Computed values

## scheelite-type LiBiF4, (101) slab, terminated by F over Li
r2SCAN results
depth of empty surface states below the conduction band minimum: 0.44 eV
half the trace of the surface stress tensor (tensile positive): -0.2 N/m

## YScO3 (space group R-3), (0001) surface, ending in Y over 3 O
r2SCAN results
depth of empty surface states below the conduction band minimum: 1.84 eV
half the trace of the surface stress tensor (tensile positive): 0.1 N/m